Calculated properties

Q: What does HSE06 hybrid DFT give for SrLa2Al2O7 (Cmmm)?
A: The calculated E_gap is 4.7 eV.

Task: estimate the r2SCAN meta-GGA result for Pd3Ge (Pm-3m).
Answer: density of electronic states at ε_F 0.25 per eV per atom

Task: estimate the r2SCAN meta-GGA result for Na3TlO2 (Pnma).
Answer: highest polar longitudinal optical phonon frequency 482 cm^-1

Q: What does DFT (PBEsol) give for Mg2SnGeN4 (Pmn2_1)?
A: The Voigt–Reuss–Hill shear modulus is 70.93 GPa, the polycrystalline Young's modulus (Hill) is 182.3 GPa, the Poisson's ratio (Voigt–Reuss–Hill average) is 0.285, the longitudinal acoustic velocity (polycrystalline average) is 7.006 km s⁻¹ and the isotropic aggregate V_S is 3.840 km s⁻¹.

Task: estimate the r2SCAN+U result for Al3VO6 (R3).
Answer: V/N 9 A^3/atom

Q: What does r2SCAN meta-GGA give for Li2AuSn (F-43m)?
A: The shear modulus is 29 GPa and the tensile modulus is 77 GPa.

When HfS2 (P-3m1) is measured, the density is 6.03 g/cm³.
Q: What does r2SCAN+rVV10 give for 1T-HfS2 (P-3m1)?
A: The energy above the hull (EAH) is 0.0 meV/atom, the crystal binding energy relative to isolated atoms is 6.09 eV per atom, the mass density is 6.00 g/cm³ and the SOC-corrected formation energy is -1.803 eV per atom.

Q: What does HSE06 hybrid DFT give for a (001)-oriented slab of FeCo6Ni2 (around 10 Å in thickness, indices relative to the ordered structure's axes)?
A: The density of states within about 0.2 eV of the Fermi energy is 0.275 states/eV per atom, the spin polarization near the Fermi level is -17.05 % and the largest atomic spin magnetic moment is 3.153 Bohr magnetons.

Task: estimate the r2SCAN+U result for Li2Mn2(SO4)3 (C2/c).
Answer: calculated E_gap 5.2 eV

Q: What does r2SCAN meta-GGA give for Rb2NaAlO3 (C2/m)?
A: The average Bader charge of Rb is 0.81 e, the average Bader charge of Na is 0.87 e, the average Bader charge of Al is 2.52 e and the average Bader charge of O is -1.67 e.

Experiment gives CsH (NaCl type, Fm-3m) a formation enthalpy of -49.8 kJ/mol (298 K).
Task: estimate the r2SCAN meta-GGA result for CsCl-type CsH.
Answer: formation energy -0.2 eV per atom

Task: estimate the r2SCAN meta-GGA result for Hf2PtZn (P4/mmm).
Answer: bare conduction-electron plasma energy E_p 4.75 eV, minimum principal-axis bare plasma energy ħω_p,min 4.39 eV, lowest plasmon energy 14.16 eV, localised surface plasmon Q factor (−ε_1/ε_2) for 633 nm light 0.16, absorptance averaged over the solar spectrum in the opaque limit 42 % and light transmittance τ_v of a 10 nm layer 26 %

Task: estimate the r2SCAN meta-GGA result for Sc2Ag (I4/mmm).
Answer: volume-normalised absorption cross-section of a small spherical particle in water over 400–700 nm 25 μm²/μm³ and volume-normalised absorption cross-section of a small spherical particle in water over 700–1350 nm 7.5 μm²/μm³

Q: What does r2SCAN meta-GGA give for La2CuAl7 (P-4m2)?
A: The calculated E_gap is 0.0 eV.

Task: estimate the HSEsol+SOC result for PtPdSi (P4/nmm).
Answer: density of states within about 0.4 eV of the Fermi energy 0.097 states/eV per atom

Q: What does r2SCAN+rVV10 give for SeOF2 (Pca21)?
A: The minimum selenium–oxygen bond distance d_min is 1.62 Å and the minimum selenium–fluorine bond distance d_min is 1.73 Å.

Q: What does r2SCAN with HSE06 band edges give for S-site Ge in zinc blende ZnS (defect formation energy minimized over growth conditions)?
A: The defect formation energy E^f for a mid-gap Fermi level is 2.63 eV.

Task: estimate the r2SCAN meta-GGA result for Ni4Cu4Zn (I4/mmm).
Answer: ρλ along the worst axis 14.8 ×10⁻¹⁶ Ω m²

Task: estimate the r2SCAN meta-GGA result for ScMgZnAl (Pmmm).
Answer: energy width ΔE of the hyperbolic window 0.00 eV and mean ε2 over 800–2500 nm (interband only, no Drude term) 25

Task: estimate the r2SCAN meta-GGA result for Cs2Ru(NO)Cl5·2H2O (P2_1/c).
Answer: energy above the hull (EAH) 15 meV/atom, crystal binding energy relative to isolated atoms 3.54 eV per atom and mass density 3.07 g/cm³

Task: estimate the r2SCAN meta-GGA result for Mg3Au4Al (P4/mmm).
Answer: color coordinate L* 94, CIE a* -1, CIELAB b* 0.00 and metric chroma C*_ab 1

Q: What does Boltzmann equation in the hybrid HSE06 give for MgHgTe2 (R3m)?
A: The coherence (tunnelling) conductivity normalised to total κ_L at room temperature (HSE06 + BTE) is 2.71 %, the max/min LTC anisotropy at room temperature (DFT-HSE06 + BTE) is 1.39, the κ_L along the lowest-κ direction at room temperature (HSE06, BTE) is 2.01 W m⁻¹ K⁻¹, the avg. phonon linewidth/frequency (300 K, BTE, HSE06) is 4.01 % and the directionally averaged HSE06 κ_L at room temperature is 2.53 W m⁻¹ K⁻¹.

Q: What does r2SCAN meta-GGA give for Ti4Ta4Mo3 (C2/m)?
A: The C11 is 260 GPa, the C12 is 161 GPa, the C13 is 131 GPa, the C22 is 258 GPa, the C23 is 130 GPa and the C33 is 257 GPa.

Q: What does HSEsol give for PtNiCu2 (P4/mmm)?
A: The V/N is 12 A^3/atom.